Ba13Sn8Si6As22 (space group I-42m), Sm incorporated on the Sn sublattice, Δμ at the growth limit of lowest defect ΔHf | r2SCAN+rVV10 with HSE06 band edges | E_form (EF at midgap) 1.62 eV
RbCuCl₄ (space group P2₁/c, #14) | r2SCAN+rVV10 | Vzz(Rb) -2.28 ×10²¹ V/m² | EFG asymmetry parameter η at the Rb site 0.98 | magnitude of e²qQ/h at the Rb site 7.36 MHz | maximum rubidium nuclear quadrupole resonance (NQR) frequency 4.23 MHz | Vzz(Cu) -12.5 ×10²¹ V/m² | EFG asymmetry parameter η at the Cu site 0.07
Mg₄Pd₅Sn₄ (space group R3m, #160) | r2SCAN | modulus of rigidity (G) 34.6 GPa | Young's modulus E 92.5 GPa | Poisson ratio (ν) 0.34 | mass density 7.21 g/cm³ | bulk modulus 94.6 GPa | universal elastic anisotropy (AU) 0.14
Y₂Pt₄ZnAl₃ (space group P-4m2, #115) | r2SCAN | intensity reflection coefficient at 450 nm 40 % | intensity reflection coefficient at 550 nm 59 % | intensity reflection coefficient at 633 nm 63 % | intensity reflection coefficient at 650 nm 63 %
NiIn₄ (space group Im-3m, #229) | r2SCAN | modulus of rigidity (G) 27.2 GPa | Young's modulus E 72.0 GPa | Poisson ratio (ν) 0.32 | mass density 7.53 g/cm³ | bulk modulus 67.0 GPa | universal elastic anisotropy (AU) 0.59
Li₂NbO₃ (space group C2/m, #12) | HSE06 with spin–orbit coupling | electrical conductivity per relaxation time σ/τ of the undoped material at 900 K 0.00041 ×10¹⁸ per Ω m s
BaSr₂TiO₅ (space group Immm, #71) | r2SCAN | single-crystal elastic constant C44 56.4 GPa | single-crystal elastic constant C55 63.7 GPa | single-crystal elastic constant C66 35.3 GPa
Ca₃Pd₂Sb₃ (space group Cmcm, #63) | r2SCAN | plasma energy 2.66 eV | rms electron group velocity at EF 5.08 ×10⁵ m/s | interconnect figure of merit ρλ 37.6 ×10⁻¹⁶ Ω m² | ωp,min 2.01 eV | largest principal plasma frequency 3.24 eV | best-axis ρλ 27.2 ×10⁻¹⁶ Ω m²
N3S3F3 (space group R-3) | r2SCAN+rVV10 | Vzz(N) 7.37 ×10²¹ V/m² | EFG asymmetry parameter η at the N site 0.35 | magnitude of e²qQ/h at the N site 3.64 MHz | maximum nitrogen nuclear quadrupole resonance (NQR) frequency 3.05 MHz | Vzz(S) -24.7 ×10²¹ V/m² | EFG asymmetry parameter η at the S site 0.46
HfSnSe (space group P4/nmm, #129) | PBEsol | incompressibility 108 GPa
tetragonal ZrAl₃(101)/rhombohedral GeTe(11-20) stack | r2SCAN+rVV10 with HSE06 band edges (remark: this method failed a lab check: a barrier's change between two metals on one substrate) | n-type SBH 0.734 eV
w-aluminium nitride, germanium on the aluminum site (Ge_Al) | PBE0 | metastable (+/0) level relative to the valence band maximum 5.63 eV | metastable (0/-) level relative to the valence band maximum 4.67 eV
MgRuZn₆ (space group C2/m, #12) | r2SCAN | unscreened Drude plasma energy 4.00 eV | minimum unscreened plasma energy over polarizations 3.32 eV | lowest bulk plasmon energy 13.65 eV | total solar absorptance of an opaque surface 42 % | visible light transmission (VLT) through a 10 nm film 15 % | spectral extent of optical hyperbolicity 0.00 eV
CrPd₁₄Ga (space group P4/mmm, #123), neutral chromium-on-palladium antisite defect (Cr_Pd) (site 2 of 5), cell size N_atoms = 32 | v2-sregTM | N(E) within ~0.4 eV of EF 1.203 states/eV per atom | spin polarisation in the vicinity of the Fermi level 21.11 % | largest single-site spin moment (m_max) 3.190 μ_B
bixbyite diindium trioxide, oxygen-molybdenum pair (Oᵢ–Mo_In) | HSE06 | total magnetization for charge state q = +3 0 μ_B | total magnetization for charge state q = +1 0 μ_B | total magnetization for charge state q = 0 1 μ_B
Ca2Cu4SnSb3 (space group P-4m2) | r2SCAN | formation enthalpy -0.43 eV atom⁻¹
calcium dihydroxide (space group C2/c, #15) | r2SCAN shifted to the HSE06 gap | 589 nm index of refraction with vibration direction nearly normal to (001) 1.64 | index of refraction for b-polarized light (589 nm) 1.64 | refractive index at 589 nm in a direction 5° from the a axis 1.65 [observed: Ca(OH)2 (hexagonal, P-3m1): refractive index = 1.574 (at 589 nm, in the basal plane, 298 K)]
SbP₂O₇ (space group P2₁, #4) | r2SCAN shifted to the HSE06 gap | direct absorption edge (α = 10 μm⁻¹) 1.33 eV | η_max of an ideal 0.5 μm thick solar cell (direct transitions only) 21.3 %
LaPdSn₃ (space group Pmn2₁, #31) | r2SCAN | dNN(Pd–Sn) 2.62 Å | dNN(La–Sn) 3.22 Å
delafossite AgInO2 (space group R-3m), Hf substituting for In, 1 in 7 | r2SCAN (remark: doubtful) | mean dopant–neighbour distance over the 6 closest atoms 2.105 Å
PdPtCu₂ (space group Cmmm, #65) | r2SCAN | ⟨ε2^inter⟩ (800–2500 nm) 33
non-crystalline TiO₂/Al₂O₃-doped HfO₂ (13.8 mol% TiO₂ and 5.8 mol% Al₂O₃) | r2SCAN+rVV10 (remark: a learned potential made the glass) | constant-volume specific heat (harmonic approximation, 500 K) 0.369 J/(g K) | constant-volume specific heat (harmonic approximation, 600 K) 0.382 J/(g K)
La2FePt3As4 (space group P-4m2) | r2SCAN | magnetic moment per atom 0.00 μB/atom
SbAsSe₃ (space group Pnma, #62), vacant antimony site (Va_Sb) | r2SCAN+rVV10 with HSE06 band edges (remark: further charges may be stable) | (+/3-) level relative to the valence band maximum 0.34 eV | (+/3-) level's depth below the conduction band minimum 0.60 eV